Simulation summary

Hg3BeSe4 in P-43m, cubic; G0W0 with spin-orbit coupling; theoretical band gap 0.8 eV